| formula | space group | case | functional | result |
|---|---|---|---|---|
| Na3Mn2CrSe6 | C2/m | - | r2SCAN | magnitude of the Cr quadrupole coupling constant 1.96 MHz; position of the highest-frequency peak in the chromium NQR spectrum 0.979 MHz |
| SrWMnP2 | I-4m2 | - | r2SCAN | W 5d orbital occupancy per atom 5.4; mean energy of the filled tungsten 5d states measured from the Fermi level -2.86 eV; Mn 3d orbital occupancy per atom 5.8; mean energy of the filled manganese 3d states measured from the Fermi level -2.77 eV; P 3p orbital occupancy per atom 4.0; mean energy of the filled phosphorus 3p states measured from the Fermi level -4.17 eV |
| Mg7CdV8O16 | P-1 | - | HSE06 | calculated VBM–CBM gap 2.5 eV |
| BaPdWO6 (0001) | P312 | a half-occupied layer of Ba termination above 3 O | r2SCAN | calculated band gap energy at the crystal face 1.84 eV |